Calculated properties

O3-LiCrO$_{2}$ was studied in harmonic phonons (r2SCAN+U, with PBE+U's Born charges), where its phonon heat capacity at 298 K in the harmonic approximation (r2SCAN+U) equals 72.8 J/(mol K).
Within r2SCAN+U, harmonic, at constant volume, monoclinic CeMgF$_{6}$ (space group P2$_{1}$/c, monoclinic) is found to have a phonon heat capacity at 298 K in the harmonic approximation (r2SCAN+U) of 171.2 J/(mol K).
Within harmonic phonons (r2SCAN+U, with PBEsol+U's Born charges), rhombohedral LiMoO$_{2}$ (space group R-3m, rhombohedral) is found to have a phonon heat capacity at 298 K in the harmonic approximation (r2SCAN+U) of 78.4 J/(mol K).
Within r2SCAN+U, harmonic, at constant volume, ZnCo2O4 (space group Fd-3m) is found to have a phonon heat capacity at 298 K in the harmonic approximation (r2SCAN+U) of 119.0 J/(mol K).